DFT results

HSE06 run on monoclinic hafnium oxide (P21/c), Ca at the Hf position adjacent to Y at the Hf position finished: μ_spin(q = -3) = 0 Bohr magnetons
HSE06 run on β-gallium oxide (C2/m), In at the Ga position adjacent to Li at the Ga position (remark: another spin is within 0.1 eV) finished: μ_spin(q = 0) = 0 Bohr magnetons